1. monoclinic Hf7Ge16SiO48 in P2, No. 3: r2SCAN meta-GGA total spin moment 0.00 μB per formula unit
2. rhombohedral MgCdCl4 in R-3m, No. 166: HSE06+D3 total spin moment 0.00 μB per formula unit